With HSE06 + SOC, we obtain for valence-band holes in MgAu2O4 (I41/a, no. 88) a S at carrier concentration 1e+18 cm⁻³ and T = 600 K of 754 μV K⁻¹, a S at carrier concentration 1e+19 cm⁻³ and T = 600 K of 556 μV K⁻¹, a S at carrier concentration 1e+20 cm⁻³ and T = 600 K of 363 μV K⁻¹ and a S at carrier concentration 1e+21 cm⁻³ and T = 600 K of 181 μV K⁻¹.
Calculations on electrons in Tl2C2O4 (P21/c) with r²SCAN + SOC yield a S at carrier concentration 1e+18 cm⁻³ and T = 600 K of -730 μV K⁻¹, a S at carrier concentration 1e+19 cm⁻³ and T = 600 K of -532 μV K⁻¹, a S at carrier concentration 1e+20 cm⁻³ and T = 600 K of -336 μV K⁻¹ and a S at carrier concentration 1e+21 cm⁻³ and T = 600 K of -150 μV K⁻¹.
With HSE06 + SOC, we obtain for free carriers (electrons) in YMgAl (P-62m, no. 189) a S at carrier concentration 1e+18 cm⁻³ and T = 600 K of -19 μV K⁻¹, a S at carrier concentration 1e+19 cm⁻³ and T = 600 K of -19 μV K⁻¹, a S at carrier concentration 1e+20 cm⁻³ and T = 600 K of -20 μV K⁻¹ and a S at carrier concentration 1e+21 cm⁻³ and T = 600 K of -31 μV K⁻¹.
With r²SCAN + SOC, we obtain for valence-band holes in K2CuNbSe4 (Fddd, no. 70) a S at carrier concentration 1e+18 cm⁻³ and T = 600 K of 739 μV K⁻¹, a S at carrier concentration 1e+19 cm⁻³ and T = 600 K of 540 μV K⁻¹, a S at carrier concentration 1e+20 cm⁻³ and T = 600 K of 343 μV K⁻¹ and a S at carrier concentration 1e+21 cm⁻³ and T = 600 K of 157 μV K⁻¹.
Calculations on free carriers (electrons) in RhAsP (P21/c, no. 14) with HSE06 + SOC yield a S at carrier concentration 1e+18 cm⁻³ and T = 600 K of -764 μV K⁻¹, a S at carrier concentration 1e+19 cm⁻³ and T = 600 K of -579 μV K⁻¹, a S at carrier concentration 1e+20 cm⁻³ and T = 600 K of -381 μV K⁻¹ and a S at carrier concentration 1e+21 cm⁻³ and T = 600 K of -186 μV K⁻¹.
With r²SCAN + SOC, we obtain for valence-band holes in Bi3(TeO6)(BO3) (P63, no. 173) a S at carrier concentration 1e+18 cm⁻³ and T = 600 K of 706 μV K⁻¹, a S at carrier concentration 1e+19 cm⁻³ and T = 600 K of 508 μV K⁻¹, a S at carrier concentration 1e+20 cm⁻³ and T = 600 K of 314 μV K⁻¹ and a S at carrier concentration 1e+21 cm⁻³ and T = 600 K of 144 μV K⁻¹.
With HSE06 + SOC, we obtain for valence-band holes in Sr2HfS4 (Pbam, no. 55) a S at carrier concentration 1e+18 cm⁻³ and T = 600 K of 576 μV K⁻¹, a S at carrier concentration 1e+19 cm⁻³ and T = 600 K of 380 μV K⁻¹, a S at carrier concentration 1e+20 cm⁻³ and T = 600 K of 201 μV K⁻¹ and a S at carrier concentration 1e+21 cm⁻³ and T = 600 K of 79 μV K⁻¹.
With HSE06 + SOC, we obtain for valence-band holes in La2ScTaO7 (Imma, no. 74) a S at carrier concentration 1e+18 cm⁻³ and T = 600 K of 726 μV K⁻¹, a S at carrier concentration 1e+19 cm⁻³ and T = 600 K of 528 μV K⁻¹, a S at carrier concentration 1e+20 cm⁻³ and T = 600 K of 332 μV K⁻¹ and a S at carrier concentration 1e+21 cm⁻³ and T = 600 K of 149 μV K⁻¹.
With HSE06 + SOC, we obtain for electrons in Bi2MgSe4 (R-3m) a S at carrier concentration 1e+18 cm⁻³ and T = 600 K of -384 μV K⁻¹, a S at carrier concentration 1e+19 cm⁻³ and T = 600 K of -204 μV K⁻¹ and a S at carrier concentration 1e+20 cm⁻³ and T = 600 K of -71 μV K⁻¹.
With r²SCAN + SOC, we obtain for free carriers (electrons) in Ba2Ta2O7 (C2/m, no. 12) a S at carrier concentration 1e+18 cm⁻³ and T = 600 K of -506 μV K⁻¹, a S at carrier concentration 1e+19 cm⁻³ and T = 600 K of -310 μV K⁻¹ and a S at carrier concentration 1e+20 cm⁻³ and T = 600 K of -132 μV K⁻¹.
With HSE06 + SOC, we obtain for valence-band holes in TeS (P1, no. 1) a S at carrier concentration 1e+18 cm⁻³ and T = 600 K of 613 μV K⁻¹, a S at carrier concentration 1e+19 cm⁻³ and T = 600 K of 417 μV K⁻¹, a S at carrier concentration 1e+20 cm⁻³ and T = 600 K of 236 μV K⁻¹ and a S at carrier concentration 1e+21 cm⁻³ and T = 600 K of 89 μV K⁻¹.
With HSE06 + SOC, we obtain for valence-band holes in calcite-type ScBO3 (R-3c, no. 167) a S at carrier concentration 1e+18 cm⁻³ and T = 600 K of 867 μV K⁻¹, a S at carrier concentration 1e+19 cm⁻³ and T = 600 K of 669 μV K⁻¹, a S at carrier concentration 1e+20 cm⁻³ and T = 600 K of 470 μV K⁻¹ and a S at carrier concentration 1e+21 cm⁻³ and T = 600 K of 274 μV K⁻¹.
Calculations on electrons in rock-salt SrS (Fm-3m) with r²SCAN + SOC yield a S at carrier concentration 1e+18 cm⁻³ and T = 600 K of -587 μV K⁻¹, a S at carrier concentration 1e+19 cm⁻³ and T = 600 K of -389 μV K⁻¹, a S at carrier concentration 1e+20 cm⁻³ and T = 600 K of -200 μV K⁻¹ and a S at carrier concentration 1e+21 cm⁻³ and T = 600 K of -62 μV K⁻¹.
Calculations on valence-band holes in Mg3N2 (Ia-3, no. 206) with HSE06 + SOC yield a S at carrier concentration 1e+18 cm⁻³ and T = 600 K of 838 μV K⁻¹, a S at carrier concentration 1e+19 cm⁻³ and T = 600 K of 640 μV K⁻¹, a S at carrier concentration 1e+20 cm⁻³ and T = 600 K of 442 μV K⁻¹ and a S at carrier concentration 1e+21 cm⁻³ and T = 600 K of 244 μV K⁻¹.
With HSE06 + SOC, we obtain for free carriers (electrons) in CuH10C10P2O2I (C2, no. 5) a S at carrier concentration 1e+18 cm⁻³ and T = 600 K of -712 μV K⁻¹, a S at carrier concentration 1e+19 cm⁻³ and T = 600 K of -514 μV K⁻¹, a S at carrier concentration 1e+20 cm⁻³ and T = 600 K of -315 μV K⁻¹ and a S at carrier concentration 1e+21 cm⁻³ and T = 600 K of -116 μV K⁻¹.
Calculations on holes in C4H5LiO2 (C2/c) with r²SCAN + SOC yield a S at carrier concentration 1e+18 cm⁻³ and T = 600 K of 688 μV K⁻¹, a S at carrier concentration 1e+19 cm⁻³ and T = 600 K of 490 μV K⁻¹ and a S at carrier concentration 1e+20 cm⁻³ and T = 600 K of 293 μV K⁻¹.
Calculations on valence-band holes in In6WO12 (R-3, no. 148) with r²SCAN + SOC (remark: The holes are so heavy that they may hop rather than move in bands, which the calculation assumes) yield a S at carrier concentration 1e+18 cm⁻³ and T = 600 K of 847 μV K⁻¹, a S at carrier concentration 1e+19 cm⁻³ and T = 600 K of 649 μV K⁻¹, a S at carrier concentration 1e+20 cm⁻³ and T = 600 K of 451 μV K⁻¹ and a S at carrier concentration 1e+21 cm⁻³ and T = 600 K of 256 μV K⁻¹.
Calculations on holes in Li3BN2 (P42/mnm) with HSE06 + SOC yield a S at carrier concentration 1e+18 cm⁻³ and T = 600 K of 742 μV K⁻¹, a S at carrier concentration 1e+19 cm⁻³ and T = 600 K of 544 μV K⁻¹, a S at carrier concentration 1e+20 cm⁻³ and T = 600 K of 346 μV K⁻¹ and a S at carrier concentration 1e+21 cm⁻³ and T = 600 K of 150 μV K⁻¹.
With r²SCAN + SOC, we obtain for free carriers (electrons) in CsAuCl4 (C2/c, no. 15) a S at carrier concentration 1e+18 cm⁻³ and T = 600 K of -743 μV K⁻¹, a S at carrier concentration 1e+19 cm⁻³ and T = 600 K of -544 μV K⁻¹, a S at carrier concentration 1e+20 cm⁻³ and T = 600 K of -346 μV K⁻¹ and a S at carrier concentration 1e+21 cm⁻³ and T = 600 K of -143 μV K⁻¹.
With HSE06 + SOC, we obtain for free carriers (electrons) in Sr8P5F (I-4, no. 82) a S at carrier concentration 1e+18 cm⁻³ and T = 600 K of -465 μV K⁻¹, a S at carrier concentration 1e+19 cm⁻³ and T = 600 K of -272 μV K⁻¹, a S at carrier concentration 1e+20 cm⁻³ and T = 600 K of -114 μV K⁻¹ and a S at carrier concentration 1e+21 cm⁻³ and T = 600 K of -29 μV K⁻¹.
With r²SCAN + SOC, we obtain for valence-band holes in KB21H18 (C2, no. 5) (remark: The holes are so heavy that they may hop rather than move in bands, which the calculation assumes) a S at carrier concentration 1e+18 cm⁻³ and T = 600 K of 806 μV K⁻¹, a S at carrier concentration 1e+19 cm⁻³ and T = 600 K of 607 μV K⁻¹, a S at carrier concentration 1e+20 cm⁻³ and T = 600 K of 409 μV K⁻¹ and a S at carrier concentration 1e+21 cm⁻³ and T = 600 K of 212 μV K⁻¹.
Calculations on electrons in C14H8Li2O4 (P21/c) with HSE06 + SOC yield a S at carrier concentration 1e+18 cm⁻³ and T = 600 K of -737 μV K⁻¹, a S at carrier concentration 1e+19 cm⁻³ and T = 600 K of -538 μV K⁻¹, a S at carrier concentration 1e+20 cm⁻³ and T = 600 K of -340 μV K⁻¹ and a S at carrier concentration 1e+21 cm⁻³ and T = 600 K of -137 μV K⁻¹.
Calculations on valence-band holes in BaBi2O5 (Cmcm, no. 63) with r²SCAN + SOC (remark: The undoped crystal's own electrons and holes change the coefficient by 10 μV/K or more up to 10²⁰ per cm³ at 300 K, up to 10²¹ at 600 K and up to 10²¹ at 900 K, and the second set's often at heavier doping and lower temperature too. Those values, of which some even have their sign reversed, hang on the overlap, and on giving electrons and holes the same relaxation time. r2SCAN can close a real gap. HSE06 gives these bands no gap) yield a S at carrier concentration 1e+18 cm⁻³ and T = 600 K of -13 μV K⁻¹, a S at carrier concentration 1e+19 cm⁻³ and T = 600 K of -9 μV K⁻¹, a S at carrier concentration 1e+20 cm⁻³ and T = 600 K of 31 μV K⁻¹ and a S at carrier concentration 1e+21 cm⁻³ and T = 600 K of 110 μV K⁻¹.
With r²SCAN + SOC, we obtain for valence-band holes in Ti2Pt2InSb (I-42d, no. 122) (remark: The undoped crystal's own electrons and holes change the coefficient by 10 μV/K or more up to 10¹⁸ per cm³ at 600 K and up to 10¹⁹ at 900 K, and the second set's often at heavier doping and lower temperature too. Those values hang on the gap, and on giving electrons and holes the same relaxation time) a S at carrier concentration 1e+18 cm⁻³ and T = 600 K of 685 μV K⁻¹, a S at carrier concentration 1e+19 cm⁻³ and T = 600 K of 510 μV K⁻¹, a S at carrier concentration 1e+20 cm⁻³ and T = 600 K of 314 μV K⁻¹ and a S at carrier concentration 1e+21 cm⁻³ and T = 600 K of 131 μV K⁻¹.